Compound; Space group; System; Method; Remark; Result
In₇Te₁₀; R32, No. 155; hole carriers; r²SCAN with spin–orbit coupling; The undoped crystal's own electrons and holes change the coefficient by 10 μV/K or more up to 10¹⁸ per cm³ at 900 K, and the second set's often at heavier doping and lower temperature too. Those values hang on the gap, and on giving electrons and holes the same relaxation time. r2SCAN usually makes a gap too narrow. In the DFT code and without spin-orbit coupling, HSE06 gives these bands a gap of 1.72 eV; "Seebeck coefficient at 600 K (doping 1e+18 per cm³) 648 μV/K; Seebeck coefficient at 600 K (doping 1e+19 per cm³) 450 μV/K; Seebeck coefficient at 600 K (doping 1e+20 per cm³) 251 μV/K; Seebeck coefficient at 600 K (doping 1e+21 per cm³) 36 μV/K"
NpRb₂Se₄Tl; P2/m, No. 10; -; r²SCAN+rVV10; -; "mean Bader charge (Rb) 0.79 e; mean Bader charge (Tl) 0.75 e; mean Bader charge (Np) 1.86 e; mean Bader charge (Se) -1.05 e"